{"formula": "AgZnInSe₃ (silver zinc indium selenide)", "sg": "#8", "xc": "r2SCAN+rVV10", "hole mass in the heaviest direction [mₑ]": 22.91, "holes' distance to the next band at their edge [eV]": 1.45, "holes' least distance to the next band, among the states near their edge [eV]": 0.37, "distance from the holes' edge to the other spin's [eV]": 0.00}